formula	symmetry	case	experiment	method	remark	result
Sr<sub>3</sub>LaCr<sub>2</sub>Mo<sub>2</sub>O<sub>12</sub>	#6	-	-	r²SCAN+U	-	mass density 6.07 g cm⁻³
a-Ti<sub>0.45</sub>Hf<sub>0.34</sub>Nb<sub>0.21</sub>O<sub>2.1</sub>	-	-	-	r²SCAN+rVV10	a learned potential made the glass	ρ 6.062 g cm⁻³; elastic modulus 121.541 GPa; average cation coordination number 5.995; average distance between bonded atoms 2.015 Å; per-atom formation energy -3.341 eV per atom
Er<sub>4</sub>Ir<sub>3</sub>Pt<sub>9</sub>	#221	-	-	r2SCAN meta-GGA	-	mass density 18.77 g cm⁻³; energy relative to competing phases 52 meV/atom; D(E<sub>F</sub>) 0.71 per eV per atom
Li<sub>2</sub>TaO<sub>3</sub>	#7	-	-	r2SCAN meta-GGA	-	mass density 7.21 g cm⁻³; energy relative to competing phases 18 meV/atom; cohesion energy 5.92 eV per atom
a-W<sub>0.5</sub>N<sub>0.39</sub>Si<sub>0.11</sub>	-	-	-	r2SCAN meta-GGA	a learned potential made the glass	ρ 12.8 g cm⁻³
Al<sub>2</sub>MoO<sub>6</sub>	#136	-	-	r2SCAN meta-GGA	-	mass density 4.73 g cm⁻³; energy relative to competing phases 60 meV/atom; cohesion energy 6.03 eV per atom
Sn<sub>4</sub>As<sub>2</sub>Se	#160	-	-	r²SCAN+rVV10	-	mass density 6.43 g cm⁻³; energy relative to competing phases 44 meV/atom; cohesion energy 3.39 eV per atom; D(E<sub>F</sub>) 0.20 per eV per atom
Ta<sub>2</sub>SnN	#164	-	-	r2SCAN meta-GGA	-	mass density 12.35 g cm⁻³; energy relative to competing phases 250 meV/atom; cohesion energy 6.52 eV per atom; D(E<sub>F</sub>) 0.32 per eV per atom
Hf3Ta4Mo4Re	R3m	-	-	r2SCAN meta-GGA	-	mass density 13.88 g cm⁻³; cohesion energy 6.90 eV per atom; D(E<sub>F</sub>) 0.396 per eV per atom
CaLuV2O6	P21	-	-	r²SCAN+U	-	mass density 6.32 g cm⁻³; energy relative to competing phases -4 meV/atom
HfTe3	P21/m	-	-	vdW-DF3-opt2	-	mass density 8.16 g cm⁻³; energy relative to competing phases -10 meV/atom; D(E<sub>F</sub>) 0.33 per eV per atom
V<sub>2</sub>BeB<sub>5</sub>	#8	-	-	r2SCAN meta-GGA	-	mass density 4.26 g cm⁻³; energy relative to competing phases 127 meV/atom; cohesion energy 5.99 eV per atom; D(E<sub>F</sub>) 0.23 per eV per atom
a-Si<sub>0.64</sub>Al<sub>0.25</sub>B<sub>0.06</sub>P<sub>0.05</sub>O<sub>1.87</sub>	-	-	-	r²SCAN+rVV10	a learned potential made the glass	ρ 2.308 g cm⁻³; elastic modulus 69.101 GPa; average cation coordination number 3.976; average distance between bonded atoms 1.640 Å; per-atom formation energy -2.931 eV per atom
SrCoSb2S5	C2/c	-	-	r2SCAN meta-GGA	-	mass density 4.41 g cm⁻³; energy relative to competing phases 119 meV/atom; cohesion energy 3.67 eV per atom
KOH (potassium hydroxide)	#14	-	KOH (P21/m): density = 2.1 g/cm³ (specific gravity)	optB86b-vdW	-	mass density 2.30 g cm⁻³; energy relative to competing phases -172 meV/atom
GaRhO<sub>2</sub>(SeO<sub>3</sub>)	#33	spin-unpolarized	-	r²SCAN+U+rVV10	-	mass density 6.38 g cm⁻³
BaRhO<sub>3</sub> (barium rhodate)	#62	-	-	r2SCAN meta-GGA	-	mass density 6.48 g cm⁻³; cohesion energy 5.05 eV per atom; D(E<sub>F</sub>) 0.315 per eV per atom
Tl2WCl6	I4/mmm	-	-	r²SCAN+U+rVV10	-	mass density 5.69 g cm⁻³
Ta<sub>3</sub>Nb<sub>2</sub>B<sub>6</sub>	#38	-	-	r2SCAN meta-GGA	-	mass density 11.19 g cm⁻³; energy relative to competing phases 1 meV/atom; cohesion energy 7.57 eV per atom; D(E<sub>F</sub>) 0.24 per eV per atom
W<sub>0.78</sub>Ca<sub>0.22</sub> amorphous alloy	-	-	-	r2SCAN meta-GGA	a learned potential made the glass	ρ 11.517 g cm⁻³; mean coordination number (MCN) 12.187; average distance between bonded atoms 3.068 Å; per-atom formation energy 0.578 eV per atom
Ti<sub>12</sub>Fe<sub>12</sub>N<sub>5</sub>	#216	-	-	r2SCAN meta-GGA	-	mass density 6.22 g cm⁻³; energy relative to competing phases 66 meV/atom; cohesion energy 5.47 eV per atom; D(E<sub>F</sub>) 0.64 per eV per atom
LiMn4N4	I4/m	-	-	r2SCAN meta-GGA	-	mass density 5.00 g cm⁻³; energy relative to competing phases 90 meV/atom; cohesion energy 4.25 eV per atom; D(E<sub>F</sub>) 0.34 per eV per atom
SrCuIn4	Cmcm	no spin	-	r2SCAN meta-GGA	-	mass density 6.95 g cm⁻³; cohesion energy 2.89 eV per atom; D(E<sub>F</sub>) 0.291 per eV per atom
LaCuTe2	P2/m	-	-	r²SCAN+rVV10	-	mass density 6.28 g cm⁻³; energy relative to competing phases 100 meV/atom; cohesion energy 4.45 eV per atom